Computed values

MoSi2 on Si(110), with segregated S by r2SCAN with HSE06 band edges (remark: this method failed its lab check) => φBn 0.36 eV, φBp 0.76 eV
tetragonal TiAlN2(001) [rock salt (100)]/monoclinic Y2GeO5(10-1) stack by r2SCAN+rVV10 with HSE06 band edges (remark: this method failed a lab check: a barrier's change between two metals on one substrate) => φBn 0.520 eV, φBp 5.34 eV
V(110) on Al2O3(100) (β-gallia structure) by r2SCAN+rVV10 with HSE06 band edges => φBn 2.01 eV
cubic RhSi(110)/X1-La2SiO5(010) stack by r2SCAN+rVV10 with HSE06 band edges (remark: this method failed a lab check: a barrier's change between two metals on one substrate) => φBn 2.66 eV, φBp 3.58 eV
Sr/SiGe(001) by r2SCAN with HSE06 band edges => φBn 0.60 eV, φBp 0.44 eV
V2B3/Si(110) by r2SCAN with HSE06 band edges (remark: this method failed its lab check) => φBn 0.58 eV, φBp 0.54 eV
Ag(111)/Y2SiO5(−111) by r2SCAN+rVV10 with HSE06 band edges => φBn 3.26 eV
film of a-Hf0.5Si0.5O1.22N0.52 on Si by r2SCAN with hybrid band edges (remark: a learned potential made the glass; this method failed its lab check) => conduction-band offset ΔEc (Hf0.5Si0.5O1.22N0.52 relative to Si) 1.507 eV, valence-band offset ΔEv (hole barrier) 2.865 eV
hexagonal NiSb(10-10)/rhombohedral LaAlO3(11-20) stack by r2SCAN+rVV10 with HSE06 band edges (remark: this method failed a lab check: a barrier's change between two metals on one substrate) => φBn 1.95 eV, φBp 3.29 eV
TiGa3/AlGaN2(000-1) by r2SCAN with HSE06 band edges (remark: this method failed its lab check) => φBn 1.14 eV, φBp 3.04 eV
α-Ta(110)/perovskite LaRhO3(100) stack, lattice match 2 by r2SCAN+rVV10 with HSE06 band edges (remark: this method failed a lab check: a barrier's change between two metals on one substrate) => φBn 0.504 eV, φBp 1.64 eV
P63/mmc Mg(10-10) on Pnnm InS(101) by r2SCAN+rVV10 with HSE06 band edges (remark: this method failed a lab check: a barrier's change between two metals on one substrate) => φBn 0.23 eV, φBp 1.66 eV
orthorhombic Pt2Ge3(001)/rhombohedral KErS2(0001) stack by r2SCAN+rVV10 with HSE06 band edges (remark: this method failed a lab check: a barrier's change between two metals on one substrate; 4f levels left out) => φBn 2.92 eV, φBp 0.27 eV
W(110)/baddeleyite-type ZrO2(−111) by r2SCAN+rVV10 with HSE06 band edges => φBn 1.49 eV
orthorhombic CuTe(001)/InSe(0001) [P-6m2] stack by r2SCAN+rVV10 with HSE06 band edges (remark: this method failed a lab check: a barrier's change between two metals on one substrate) => φBn 0.26 eV, φBp 0.84 eV
Pt(111)/baddeleyite-type ZrO2(111) by r2SCAN+rVV10 with HSE06 band edges => φBn 2.12 eV
Nb/Cd2SeTe(001) by r2SCAN with HSE06 band edges (remark: this method failed a lab check: a barrier's change between two contacts on one III–V crystal; this method failed a lab check: a barrier's change between two nitrides or other such compounds on Si or Ge) => φBn 0.02 eV, φBp 1.08 eV
Er/GaP(001) by r2SCAN with HSE06 band edges (remark: this method failed a lab check: a barrier's change between two contacts on one III–V crystal; this method failed a lab check: a barrier's change between two nitrides or other such compounds on Si or Ge; 4f levels left out) => φBn 0.743 eV, φBp 1.49 eV
1L-HfS2/Cd(0001) interface by r2SCAN+rVV10 with HSE06 band edges (remark: this method failed a lab check: a barrier's change between two contacts, against spectra) => φBn 0.234 eV, φBp 1.82 eV
Au2Ga/InAlP2(001) by r2SCAN with HSE06 band edges (remark: this method failed its lab check) => φBn 1.29 eV, φBp 0.94 eV
tetragonal Ta2Ni(211)/orthorhombic Cs2S3(110) stack by r2SCAN+rVV10 with HSE06 band edges (remark: this method failed a lab check: a barrier's change between two metals on one substrate) => φBn 1.82 eV, φBp 0.60 eV
L12 NbIr3(111)/trigonal HfS2(0001) stack by r2SCAN+rVV10 with HSE06 band edges (remark: this method failed a lab check: a barrier's change between two metals on one substrate) => φBn 0.24 eV, φBp 1.61 eV
rutile IrO2(100)/cubic BP(110) stack by r2SCAN+rVV10 with HSE06 band edges (remark: this method failed a lab check: a barrier's change between two metals on one substrate) => φBn 1.67 eV, φBp 0.28 eV
Ru2Si/Si(111), with Sc segregated at the interface by r2SCAN with HSE06 band edges (remark: this method failed its lab check) => φBn 0.50 eV, φBp 0.61 eV